DFT-LDA gives ZrSnS4 in Imma a unit-cell volume (24 atoms) of 536.8 Å³.
GGA-PBEsol gives B2 TiRu a unit-cell volume of 28.23 Å³ and a number of atoms in the cell of 2.
r2SCAN meta-GGA gives Y2Ru5SiB2 in P4/mbm a unit-cell volume (Z = 2) of 273.4 Å³.
r²SCAN+U gives Cu2Al6O5(BO3)4 in Cm a unit-cell volume of 634.5 Å³, a number of formula units Z of 2 and a volume per atom of 10.94 Å³.
CHGNet 0.3.0 (machine-learned potential) predicts that KLiTa2O6 in R3 has a unit-cell volume (hexagonal axes) of 386.6 Å³, a number of formula units Z of 3 and a volume per atom of 12.89 Å³.
MACE-MPA-0 (machine-learned potential) predicts that Y5LiS8 in I-4 has a unit-cell volume (28 atoms) of 577.3 Å³.
SevenNet-l3i5 (machine-learned potential) predicts that RuCo2 in C2/m has a unit-cell volume (Z = 4) of 145.6 Å³.
GGA-PBE predicts that Tl2AgTiF6 in Fm-3m (remark: doubtful: the cells may be in different spin or electronic states, so their differences needn't come from the stated change) has a unit-cell volume of 749.8 Å³ and a number of formula units Z of 4.
r²SCAN+rVV10 gives MgZnSnSe4 in I-4 a unit-cell volume of 368.1 Å³, a number of formula units Z of 2 and a volume per atom of 26.29 Å³.
HSE06 hybrid DFT gives HgPb4SSe4 in R3m a unit-cell volume (hexagonal axes, 30 atoms) of 1089 Å³.
r2SCAN meta-GGA predicts that CsRbIn2I6 in Cm has a unit-cell volume (20 atoms) of 1091 Å³.
r2SCAN meta-GGA gives Y3GeS2 in Immm a unit-cell volume (Z = 2) of 272.9 Å³.
r2SCAN meta-GGA predicts that MgCdTe2 in P-4m2 has a unit-cell volume of 137.8 Å³ and a number of atoms in the cell of 4.
GGA-PBEsol predicts that Al3BN4 in P-6m2 has a unit-cell volume (8 atoms) of 72.34 Å³.
r2SCAN meta-GGA gives AgAlS2 in C2/c a unit-cell volume (16 atoms) of 336.4 Å³.
r²SCAN+rVV10 gives Cs2HoF5 in Pnma a unit-cell volume (32 atoms) of 624.3 Å³.
r2SCAN meta-GGA predicts that Ga4Al3NAs6 in R3m has a unit-cell volume (hexagonal axes, 42 atoms) of 880.7 Å³ and a volume per atom of 20.97 Å³.
PET-OMat-S (machine-learned potential) predicts that AlBN2 in R3m has a unit-cell volume (hexagonal axes, Z = 3) of 100.0 Å³.
r²SCAN+rVV10 predicts that Tl5Cu4Sc10S20 in Cmcm has a unit-cell volume (156 atoms) of 3190 Å³.
r2SCAN meta-GGA gives Pd2Te3Se in P63mc a unit-cell volume (24 atoms) of 578.9 Å³ and a volume per atom of 24.12 Å³.
r2SCAN meta-GGA predicts that SrHf2CoP4 in P63mc has a unit-cell volume of 616.0 Å³ and a number of formula units Z of 4.
GGA-PBEsol predicts that quaternary Heusler CrFeCoGa in F-43m has a unit-cell volume (Z = 4) of 178.6 Å³.
DFT-LDA predicts that Bi2S3 in C2/m has a unit-cell volume (Z = 2) of 244.4 Å³.
GGA-PBEsol predicts that Mn3Co in Pm-3m (remark: doubtful) has a unit-cell volume of 40.71 Å³ and a number of atoms in the cell of 4.
r²SCAN+D4 predicts that ScGaCl4 in P2/c has a unit-cell volume of 322.4 Å³ and a number of atoms in the cell of 12.
r2SCAN meta-GGA gives Ta6W3Mo in P21/m a unit-cell volume (20 atoms) of 340.0 Å³.
r²SCAN+D3(BJ)-ATM predicts that RhPd5 in Cmmm has a unit-cell volume of 175.2 Å³ and a number of formula units Z of 2.
r2SCAN meta-GGA predicts that VAl in Cmmm has a unit-cell volume of 58.16 Å³, a number of atoms in the cell of 4 and a volume per atom of 14.54 Å³.
GFN1-xTB (tight binding) predicts that B4NP2As in P3m1 has a unit-cell volume (8 atoms) of 86.54 Å³.
r2SCAN meta-GGA gives HfZrOs4 in P-3m1 a unit-cell volume (12 atoms) of 199.4 Å³.
r2SCAN meta-GGA gives V2Fe2Co in Cmcm a unit-cell volume (Z = 4) of 241.2 Å³.
r2SCAN meta-GGA gives SrEuAg2Cu2Ge4 in C222 a unit-cell volume of 392.7 Å³ and a number of formula units Z of 2.